Computed values

Sc6Ru5Rh [Immm]; DFT-r2SCAN; ΔE_hull 0.0 meV/atom; energy of cohesion 5.75 eV atom⁻¹; electronic DOS g(E_F) 0.58 per eV per atom; γ_bare 16.3 mJ/(mol K²); crystal density 7.45 g/cc
Bf-titanium monoboride (TiB); r2SCAN, quasi-harmonic to first order, at constant pressure, with the electrons' part, if any; r2SCAN-calculated heat capacity Cp at 300 K 36.2 J/(mol K)